cubic Rh3Bi3O11 (space group Pn-3, No. 201) by r2SCAN (remark: the magnetic order is undecided) -> total spin moment 0.00 μB per formula unit
hexagonal W2Se3S (space group P6_3/mmc, No. 194) by r²SCAN+rVV10 -> total spin moment 0.00 μB per formula unit
orthorhombic TiCaCs2Se4 (space group Fddd, No. 70) by PBE -> total spin moment 0.00 μB per formula unit
tetragonal CrPb3O4F (space group I4/mcm, No. 140) by PBE+U -> total spin moment 0.00 μB per formula unit
cubic CrN (chromium nitride) (space group Pm-3m, No. 221) by r2SCAN -> total spin moment 0.2 μB per formula unit
trirutile CrLi2F6 (space group P4_2/mnm, No. 136) by r2SCAN -> total spin moment 2.00 μB per formula unit
KFe2As2 (space group I4/mmm) by PBEsol (remark: other calculations of this phase find no net moment) -> total spin moment 1.42 μB per formula unit
tetragonal AlGa3In8As12 (space group I-4, No. 82) by HSE06 -> total spin moment 0.00 μB per formula unit